K2PtCl6 (110) grown on RbBr (110), fit 2
functional: r2SCAN+rVV10 with HSE06 band edges
VBM of K2PtCl6 relative to RbBr: -1.08 eV
CBM of K2PtCl6 relative to RbBr: -3.52 eV

P4/mbm RbAlF4(100) on I41/amd ThSiO4(110)
functional: r2SCAN+rVV10 with HSE06 band edges
VBM of RbAlF4 relative to ThSiO4: -2.30 eV
CBM of RbAlF4 relative to ThSiO4: 0.558 eV